{"formula": "cubic TaPt3", "sg": "Fm-3m, cubic", "xc": "EAM (force field)", "unit cell volume (Z = 4) [Å³]": 268.7, "volume per atom [Å³]": 16.80}
{"formula": "orthorhombic MgHgSe2", "sg": "Pmn2_1, orthorhombic", "xc": "LDA+SOC", "volume of the unit cell [Å³]": 211.0, "number of atoms in the cell": 8, "volume per atom [Å³]": 26.37}
{"formula": "Bi-I", "xc": "PBE+D3", "cell volume V (hexagonal axes) [Å³]": 213.1, "number of atoms in the cell": 6}
{"formula": "LiZrCoSi", "sg": "P4/nmm", "xc": "GGA-PBEsol", "cell volume V [Å³]": 106.5, "number of formula units Z": 2, "volume per atom [Å³]": 13.31}
{"formula": "SnGeSSe", "sg": "Pmn21", "xc": "LDA", "conventional cell volume (8 atoms) [Å³]": 178.4}
{"formula": "Mo2CdC", "sg": "P63/mmc", "xc": "r²SCAN", "volume of the unit cell (8 atoms) [Å³]": 116.1}
{"formula": "orthorhombic CaAuCu", "sg": "Imm2, orthorhombic", "xc": "r²SCAN", "unit-cell volume (12 atoms) [Å³]": 242.4, "volume per atom [Å³]": 20.20}
{"formula": "V6CoIr", "sg": "Pm-3", "xc": "r²SCAN", "cell volume (Z = 1) [Å³]": 103.5, "volume per atom [Å³]": 12.94}
{"formula": "hexagonal CsTa6Si6N15", "sg": "P-62m, hexagonal", "xc": "r²SCAN", "volume of the conventional unit cell (Z = 1) [Å³]": 352.0}
{"formula": "trigonal InGaN2", "sg": "P3m1, trigonal", "xc": "r²SCAN", "conventional cell volume [Å³]": 54.26, "number of formula units Z": 1}
{"formula": "monoclinic V2O5", "sg": "C2/m, monoclinic", "xc": "r2SCAN+rVV10", "unit-cell volume (14 atoms) [Å³]": 172.8, "volume per atom [Å³]": 12.34}
{"formula": "Ga2AlNP2", "sg": "P3m1", "xc": "PET-OMAD-S+D3(BJ) (machine-learned potential)", "conventional cell volume (Z = 1) [Å³]": 99.57}
{"formula": "monoclinic Ta5Cu", "sg": "P2/m, monoclinic", "xc": "MACE-MPA-0 (machine-learned potential)", "unit cell volume (6 atoms) [Å³]": 103.4}
{"formula": "monoclinic La3Au2", "sg": "C2/m, monoclinic", "xc": "r²SCAN", "conventional cell volume (Z = 2) [Å³]": 307.7}
{"formula": "tetragonal LiCmOSe", "sg": "P4/nmm, tetragonal", "xc": "r²SCAN", "volume of the unit cell [Å³]": 142.2, "number of atoms in the cell": 8, "volume per atom [Å³]": 17.77}
{"formula": "trigonal HfTi5C6", "sg": "P-3m1, trigonal", "xc": "r²SCAN", "cell volume (Z = 1) [Å³]": 126.5}